Q: What does r2SCAN give for SiB$_{2}$O$_{5}$ (Ama2, orthorhombic)?
A: The mean atomic volume is 14.7 A^3/atom.

Task: estimate the r²SCAN+U result for Ca3Cr2O7 (Cmc21).
Answer: bulk-to-shear modulus ratio 1.98, longitudinal sound velocity v$_{L}$ 8.18 km/s, shear sound velocity 4.49 km/s, v$_{m}$ 5.00 km/s, T$_{Debye}$ 665 K and κ$_{L}$,min 1.9 W/m·K

Task: estimate the r²SCAN+rVV10 result for MnAuTe$_{4}$ (P2/m, monoclinic).
Answer: stiffness matrix element C$_{46}$ -10.5 GPa

Task: estimate the PBEsol result for CuInSn (P42/mmc) (remark: without LO-TO splitting).
Answer: highest-frequency Γ mode without LO–TO splitting 170 cm^-1

Task: estimate the r²SCAN+rVV10 result for Pr$_{3}$TiSb$_{5}$ (P6$_{3}$/mcm, hexagonal).
Answer: modulus of rigidity (G) 36.6 GPa, tensile modulus 93.2 GPa, Poisson's ratio σ 0.27, mass density 7.38 g/cm3, bulk modulus 68.7 GPa and universal elastic anisotropy index 0.08

Task: estimate the r2SCAN result for CaSiTeO6 (P312).
Answer: highest linear electro-optical (Pockels) coefficient 1.33 pm/V, largest EO figure of merit n³r 8.37 pm/V and max. EO figure of merit n³r/ε$_{r}$ (ε$_{r}$ parallel to the field) 0.85 pm/V

Q: What does PBEsol give for Cs3Ag3As2 (R-3m)?
A: The mean atomic volume is 31.7 A^3/atom.

Q: What does r²SCAN+rVV10 give for Cs2LiTiSb2 (Ibam)?
A: The hull distance is 0.0 meV/atom, the energy of cohesion is 2.97 eV per atom, the mass density is 4.52 g/cm3 and the ΔE$_{f}$ with SOC is -0.690 eV per atom.

Task: estimate the r2SCAN result for Au2Ga (P21/m).
Answer: spectral reflectance R(λ) at 450 nm 64 %, spectral reflectance R(λ) at 550 nm 66 %, spectral reflectance R(λ) at 633 nm 67 % and spectral reflectance R(λ) at 650 nm 67 %

Task: estimate the DD-RSH-CAM result for S on Cl's site in CuAlCl4 (P-42c) (remark: further charges may be stable).
Answer: acceptor level (0/1−) above E$_{v}$ 4.27 eV and acceptor level (0/1−) below E$_{c}$ 3.11 eV

Q: What does r2SCAN give for the (10-14) surface of La2MnAlSi2 (P-3m1)?
A: The work function is 3.58 eV.

Task: estimate the r²SCAN+rVV10 result for TlNpGeSe$_{3}$ (P2$_{1}$/m, monoclinic).
Answer: calculated lowest direct bandgap 0.30 eV and calculated band gap with SOC 0.00 eV

Q: What does r²SCAN+rVV10 give for AgHg2AlS4 (I-42m)?
A: The magnetization M is 0.00 Bohr magnetons per atom.

Q: What does HSE06 give for a (0001) slab of W$_{2}$Se$_{3}$S (P-6m2, hexagonal) (top layer Se, then W, Se, Se, W, Se and S, from the bulk band edges)?
A: The surface EA is 4.33 eV.

Q: What does optB88-vdW give for CuZnBi (F-43m) (remark: without LO-TO splitting)?
A: The highest-frequency Γ mode without LO–TO splitting is 142 cm^-1.

Task: estimate the r2SCAN result for a random mixed crystal of Fe$_{x}$Ni$_{1-x}$Si (x = 0.25) (P2$_{1}$3, cubic).
Answer: mixing enthalpy -44.9 meV/atom, interaction parameter Ω -0.479 eV per shared site, mass density 6.54 g/cm3 and excess volume relative to Vegard's law -1.5 %

Task: estimate the r2SCAN result for LiEuAg$_{2}$P$_{2}$ (P-3m1, trigonal).
Answer: formation energy from the elements -0.66 eV per atom

Task: estimate the r²SCAN+rVV10 with HSE06 band edges result for C$_\text{As}$ in Rb$_{2}$Zn$_{2}$AsP (P-6m2, hexagonal).
Answer: N$_{unpaired}$ (q = 0) 1 and N$_{unpaired}$ (q = -1) 0.00

Task: estimate the r2SCAN result for LiLuNiGe (F-43m).
Answer: harmonic average of the effective mass of holes over crystal directions 0.266 m_e

Q: What does HSE06 give for YHgPb (P6$_{3}$mc, hexagonal)?
A: The mean density of states in a window of roughly ±0.2 eV centred on E$_{F}$ is 0.405 states/eV per atom.

Task: estimate the r2SCAN result for Ni$_{8}$PdP$_{2}$ (P-1, triclinic).
Answer: average QTAIM atomic volume of Ni 10.4 Å³, average QTAIM atomic volume of Pd 15.5 Å³ and average QTAIM atomic volume of P 12.1 Å³

Q: What does r2SCAN give for Co$_{6}$Al$_{5}$Si (Cmmm, orthorhombic)?
A: The silicon electric field gradient (V$_{zz}$) is -0.34 ×10²¹ V/m² and the EFG asymmetry parameter η at the Si site is 0.37.

Q: What does r²SCAN+rVV10 give for Tl4Y3BiS8 (R-3m)?
A: The in-plane (ab) hole effective mass is 0.59 m_e and the m$_{h}$* along c is 0.24 m_e.

Q: What does r²SCANh give for cobalt ferrite (CoFe$_{2}$O$_{4}$) (Imma, orthorhombic)?
A: The magnetization M is 0.43 Bohr magnetons per atom.
When CoFe2O4 (spinel, Fd-3m) is measured, the saturation moment per atom is 0.529 μB (0 K).

Q: What does r²SCAN+rVV10 give for a (110) slab of Ca$_{5}$Ga$_{2}$As$_{6}$ (Pbam, orthorhombic)?
A: The surface energy σ is 0.86 J/m².

Task: estimate the r2SCAN result for BaZrF6 (R-3).
Answer: in-plane (ab) hole effective mass 8.4 m_e and m$_{h}$* along c 24 m_e

Task: estimate the rVV10 result for TiSnPtSe6 (P3m1) (+2.4% biaxial strain in the (0001) plane).
Answer: mean atomic volume 24.4 A^3/atom

Q: What does r2SCAN give for Pt$_{3}$CuZn (C2/c, monoclinic)?
A: The real part ε$_{1}$ of the complex permittivity for 633 nm light is -7.2 and the dielectric loss factor ε″ at 633 nm wavelength is 22.

Task: estimate the anisotropic Eliashberg theory in r²SCAN result for Tc$_{2}$Ge (I4/mmm, tetragonal).
Answer: T$_{c}$ (anisotropic Eliashberg, r2SCAN) 3.1 K

Task: estimate the r²SCAN shifted to the HSE06 gap result for RbInH$_{2}$ (Cmcm, orthorhombic).
Answer: calculated onset energy in excess of the band gap E$_{g}$ 0.04 eV, threshold energy for direct absorption of 10 per micrometer 1.75 eV and ideal PCE at 0.5 μm absorber thickness (direct transitions only) 30.7 %

Task: estimate the LDA result for ScCo4Zn (F-43m) (+4.5% uniaxial strain along [111]).
Answer: mean density of states in a window of roughly ±0.2 eV centred on E$_{F}$ 1.374 states/eV per atom, spin polarization P close to the Fermi level -62.84 % and maximum atom-resolved spin moment 1.222 μB

Q: What does r²SCAN with HSE06 band edges give for Cr$_\text{Mg}$ in majindeite (Mg$_{2}$Mo$_{3}$O$_{8}$) (site 2b at 1/3 2/3 0.44, in the growth that favours it most) (remark: further charges may be stable)?
A: The energy of formation for net charge +1 with the electron chemical potential at the VBM is -1.92 eV and the energy of formation for net charge 0 with the electron chemical potential at the VBM is 0.42 eV.